[r²SCAN+U] Ni2Fe3Nb(PO4)6 (#146): electric field gradient Vzz at Nb = -0.90 ×10²¹ V/m², asymmetry parameter η of the Nb EFG tensor = 0.00, magnitude of the Nb quadrupole coupling constant = 6.94 MHz, highest Nb NQR frequency = 1.16 MHz
[DFT-r2SCAN] Sc2Co2Ge (C2/c): electric field gradient Vzz at Sc = 2.67 ×10²¹ V/m², asymmetry parameter η of the Sc EFG tensor = 0.89, magnitude of the Sc quadrupole coupling constant = 14.2 MHz, highest Sc NQR frequency = 2.79 MHz, electric field gradient Vzz at Co = -1.45 ×10²¹ V/m², asymmetry parameter η of the Co EFG tensor = 0.20
[DFT-r2SCAN] Ti4TaIr (#12): electric field gradient Vzz at Ta = 9.18 ×10²¹ V/m², magnitude of the Ta quadrupole coupling constant = 703 MHz, highest Ta NQR frequency = 150 MHz
[DFT-r2SCAN] Y4Fe4In (#12): electric field gradient Vzz at In = 12.9 ×10²¹ V/m², asymmetry parameter η of the In EFG tensor = 0.11, magnitude of the In quadrupole coupling constant = 241 MHz, highest In NQR frequency = 40.1 MHz
[r²SCAN+rVV10] C12H8CuIN4 (#2): electric field gradient Vzz at Cu = 4.49 ×10²¹ V/m², asymmetry parameter η of the Cu EFG tensor = 0.96, magnitude of the Cu quadrupole coupling constant = 23.9 MHz, highest Cu NQR frequency = 13.6 MHz, electric field gradient Vzz at I = 30.5 ×10²¹ V/m², asymmetry parameter η of the I EFG tensor = 0.40
[DFT-r2SCAN] EuCu2Ga3 (#191): electric field gradient Vzz at Eu = 7.59 ×10²¹ V/m², asymmetry parameter η of the Eu EFG tensor = 0.00, magnitude of the Eu quadrupole coupling constant = 166 MHz, highest Eu NQR frequency = 49.7 MHz, electric field gradient Vzz at Cu = -0.57 ×10²¹ V/m², asymmetry parameter η of the Cu EFG tensor = 0.00
[r²SCAN+rVV10] C18H18ClFeN (#2): electric field gradient Vzz at N = -11.0 ×10²¹ V/m², asymmetry parameter η of the N EFG tensor = 0.04, magnitude of the N quadrupole coupling constant = 5.44 MHz, highest N NQR frequency = 4.14 MHz, electric field gradient Vzz at Fe = 11.8 ×10²¹ V/m², asymmetry parameter η of the Fe EFG tensor = 0.01
[r²SCAN+rVV10] Rb2SnBr4 (Cmmm): electric field gradient Vzz at Rb = -3.23 ×10²¹ V/m², asymmetry parameter η of the Rb EFG tensor = 0.02, magnitude of the Rb quadrupole coupling constant = 10.4 MHz, highest Rb NQR frequency = 5.21 MHz, electric field gradient Vzz at Sn = 2.73 ×10²¹ V/m², asymmetry parameter η of the Sn EFG tensor = 0.88
[DFT-r2SCAN] Ba2Ni2Au (#71): electric field gradient Vzz at Ba = -5.89 ×10²¹ V/m², asymmetry parameter η of the Ba EFG tensor = 0.94, magnitude of the Ba quadrupole coupling constant = 33.6 MHz, highest Ba NQR frequency = 19.1 MHz, electric field gradient Vzz at Ni = 4.60 ×10²¹ V/m², asymmetry parameter η of the Ni EFG tensor = 0.57
[DFT-r2SCAN] Sr2AgGe2Si (#69): electric field gradient Vzz at Si = 2.16 ×10²¹ V/m², asymmetry parameter η of the Si EFG tensor = 0.32
[r²SCAN+U] FeOF (Pmn21): electric field gradient Vzz at Fe = 5.34 ×10²¹ V/m², asymmetry parameter η of the Fe EFG tensor = 0.01, electric field gradient Vzz at O = -5.63 ×10²¹ V/m², asymmetry parameter η of the O EFG tensor = 0.42, magnitude of the O quadrupole coupling constant = 3.48 MHz, highest O NQR frequency = 1.01 MHz
[DFT-r2SCAN] LaNiGa2 (#166): electric field gradient Vzz at La = -0.88 ×10²¹ V/m², asymmetry parameter η of the La EFG tensor = 0.00, magnitude of the La quadrupole coupling constant = 4.39 MHz, highest La NQR frequency = 0.940 MHz, electric field gradient Vzz at Ga = 2.66 ×10²¹ V/m², asymmetry parameter η of the Ga EFG tensor = 0.00
[DFT-r2SCAN] BaSrPd10 (#47): electric field gradient Vzz at Ba = 6.64 ×10²¹ V/m², asymmetry parameter η of the Ba EFG tensor = 0.02, magnitude of the Ba quadrupole coupling constant = 37.9 MHz, highest Ba NQR frequency = 19.0 MHz, electric field gradient Vzz at Sr = 5.20 ×10²¹ V/m², asymmetry parameter η of the Sr EFG tensor = 0.02
[r²SCAN+U] K2Co3(SO4)3(OH)2·2H2O (#36): electric field gradient Vzz at K = 1.46 ×10²¹ V/m², asymmetry parameter η of the K EFG tensor = 0.37, magnitude of the K quadrupole coupling constant = 2.13 MHz, highest K NQR frequency = 1.09 MHz
[r²SCAN+U] Bi2FeTiO6 (Pm): electric field gradient Vzz at Fe = 15.3 ×10²¹ V/m², asymmetry parameter η of the Fe EFG tensor = 0.04, electric field gradient Vzz at Ti = -0.72 ×10²¹ V/m², asymmetry parameter η of the Ti EFG tensor = 0.59, magnitude of the Ti quadrupole coupling constant = 4.32 MHz, highest Ti NQR frequency = 0.892 MHz
[r²SCAN+rVV10] Hg7InS6Cl5 (#2): electric field gradient Vzz at In = -3.04 ×10²¹ V/m², asymmetry parameter η of the In EFG tensor = 0.81, magnitude of the In quadrupole coupling constant = 56.7 MHz, highest In NQR frequency = 8.93 MHz
[r²SCAN+rVV10] C7H15NO10Zn (#2): electric field gradient Vzz at N = -7.30 ×10²¹ V/m², asymmetry parameter η of the N EFG tensor = 0.18, magnitude of the N quadrupole coupling constant = 3.61 MHz, highest N NQR frequency = 2.87 MHz, electric field gradient Vzz at Zn = -2.13 ×10²¹ V/m², asymmetry parameter η of the Zn EFG tensor = 0.74
[DFT-r2SCAN] La4PdN (#15): electric field gradient Vzz at N = -1.18 ×10²¹ V/m², asymmetry parameter η of the N EFG tensor = 0.02, magnitude of the N quadrupole coupling constant = 0.582 MHz, highest N NQR frequency = 0.439 MHz
[DFT-r2SCAN] Zr4FeRh (#97): electric field gradient Vzz at Zr = -7.85 ×10²¹ V/m², asymmetry parameter η of the Zr EFG tensor = 0.79, magnitude of the Zr quadrupole coupling constant = 33.4 MHz, highest Zr NQR frequency = 9.15 MHz, electric field gradient Vzz at Fe = -0.83 ×10²¹ V/m², asymmetry parameter η of the Fe EFG tensor = 0.00
[r²SCAN+rVV10] SrSn3Sb4 (#62): electric field gradient Vzz at Sr = -0.81 ×10²¹ V/m², asymmetry parameter η of the Sr EFG tensor = 0.51, magnitude of the Sr quadrupole coupling constant = 5.97 MHz, highest Sr NQR frequency = 0.974 MHz
[r²SCAN+rVV10] Zr3SeCl7 (#156): electric field gradient Vzz at Zr = -3.58 ×10²¹ V/m², asymmetry parameter η of the Zr EFG tensor = 0.05, magnitude of the Zr quadrupole coupling constant = 15.2 MHz, highest Zr NQR frequency = 4.56 MHz, electric field gradient Vzz at Se = 1.14 ×10²¹ V/m², asymmetry parameter η of the Se EFG tensor = 0.05
[r²SCAN+rVV10] AgInGa2Br8 (#147): electric field gradient Vzz at Ga = -0.43 ×10²¹ V/m², asymmetry parameter η of the Ga EFG tensor = 0.00, magnitude of the Ga quadrupole coupling constant = 1.80 MHz, highest Ga NQR frequency = 0.899 MHz
[r²SCAN+rVV10] Au2SiTe3 (#9): electric field gradient Vzz at Si = -1.65 ×10²¹ V/m², asymmetry parameter η of the Si EFG tensor = 0.85
[DFT-r2SCAN] ScNiAl4 (#63): electric field gradient Vzz at Sc = 2.57 ×10²¹ V/m², asymmetry parameter η of the Sc EFG tensor = 0.35, magnitude of the Sc quadrupole coupling constant = 13.7 MHz, highest Sc NQR frequency = 2.90 MHz, electric field gradient Vzz at Ni = 2.14 ×10²¹ V/m², asymmetry parameter η of the Ni EFG tensor = 0.92
[r²SCAN+rVV10] C4H6O6Zn (#14): electric field gradient Vzz at Zn = -7.57 ×10²¹ V/m², asymmetry parameter η of the Zn EFG tensor = 0.38, magnitude of the Zn quadrupole coupling constant = 22.3 MHz, highest Zn NQR frequency = 6.52 MHz
[DFT-r2SCAN] VMnRu4Si2 (#166): electric field gradient Vzz at V = -0.07 ×10²¹ V/m², asymmetry parameter η of the V EFG tensor = 0.00, magnitude of the V quadrupole coupling constant = 0.094 MHz, highest V NQR frequency = 0.020 MHz, electric field gradient Vzz at Mn = 0.07 ×10²¹ V/m², asymmetry parameter η of the Mn EFG tensor = 0.00
[r²SCAN+rVV10] Ba2Zr6PCl17 (#87): electric field gradient Vzz at Ba = -5.68 ×10²¹ V/m², asymmetry parameter η of the Ba EFG tensor = 0.00, magnitude of the Ba quadrupole coupling constant = 32.4 MHz, highest Ba NQR frequency = 16.2 MHz, electric field gradient Vzz at P = 0.31 ×10²¹ V/m², asymmetry parameter η of the P EFG tensor = 0.00
[DFT-r2SCAN] TiCo5 (#65): electric field gradient Vzz at Ti = 0.47 ×10²¹ V/m², asymmetry parameter η of the Ti EFG tensor = 0.89, magnitude of the Ti quadrupole coupling constant = 2.81 MHz, highest Ti NQR frequency = 0.552 MHz
[DFT-r2SCAN] Fe3CoAs4 (#6): electric field gradient Vzz at Co = 0.75 ×10²¹ V/m², asymmetry parameter η of the Co EFG tensor = 0.64, magnitude of the Co quadrupole coupling constant = 7.62 MHz, highest Co NQR frequency = 1.56 MHz
[DFT-r2SCAN] SrNpN3 (#12): electric field gradient Vzz at Sr = -2.53 ×10²¹ V/m², asymmetry parameter η of the Sr EFG tensor = 0.39, magnitude of the Sr quadrupole coupling constant = 18.7 MHz, highest Sr NQR frequency = 3.07 MHz
[DFT-r2SCAN] SrCu2O3 (#65): electric field gradient Vzz at Sr = -4.66 ×10²¹ V/m², asymmetry parameter η of the Sr EFG tensor = 0.00, magnitude of the Sr quadrupole coupling constant = 34.4 MHz, highest Sr NQR frequency = 5.73 MHz, electric field gradient Vzz at Cu = 2.54 ×10²¹ V/m², asymmetry parameter η of the Cu EFG tensor = 0.59
[DFT-r2SCAN] Pd5In2Bi (I4/mmm): electric field gradient Vzz at Bi = 12.6 ×10²¹ V/m², asymmetry parameter η of the Bi EFG tensor = 0.00, magnitude of the Bi quadrupole coupling constant = 129 MHz, highest Bi NQR frequency = 21.5 MHz